DFT results

TlI (thallium iodide) (Cmcm) was studied in rev-vdW-DF2, where its conventional cell volume equals 311.7 Å³ and its number of atoms in the cell equals 8.

Na2Au (I4/mcm) was studied in PBEsol+D3(BJ), where its conventional cell volume (12 atoms) equals 272.6 Å³.

Within r2SCAN+rVV10, NbO2Br (Cm) is found to have a conventional cell volume (Z = 2) of 162.0 Å³ and a volume per atom of 20.25 Å³.

Within r2SCAN+D3(BJ), Bi2Sb4SeTe8 (P3m1) is found to have a conventional cell volume (Z = 1) of 490.0 Å³.

VNbCN (R-3m) was studied in SevenNet-l3i5 (machine-learned potential), where its conventional cell volume (hexagonal axes) equals 241.2 Å³, its number of atoms in the cell equals 24 and its volume per atom equals 10.05 Å³.

Within GFN1-xTB (tight binding), Si4C3Sn (P3m1) is found to have a conventional cell volume of 112.6 Å³ and a number of atoms in the cell of 8.

La2NiGa10 (I4/mmm) was studied in DFT-r2SCAN, where its conventional cell volume equals 490.9 Å³, its number of formula units Z equals 2 and its volume per atom equals 18.88 Å³.

Within rSCAN, B2 zinc oxide is found to have a conventional cell volume (Z = 1) of 18.49 Å³.

AgBe3AlO5 (P-3m1) was studied in DFT-r2SCAN, where its conventional cell volume (Z = 2) equals 169.2 Å³ and its volume per atom equals 8.460 Å³.

Ag2ZnGeSeS3 (Cm) was studied in DFT-r2SCAN, where its conventional cell volume (Z = 2) equals 355.0 Å³.

Within DFT-PBEsol, Co2Ni3Pt5Cu6 (P1) is found to have a conventional cell volume of 197.7 Å³ and a number of formula units Z of 1.

Cu2Sc2S3Se (C2) was studied in PET-MAD-S 1.6 (machine-learned potential), where its conventional cell volume (16 atoms) equals 345.3 Å³.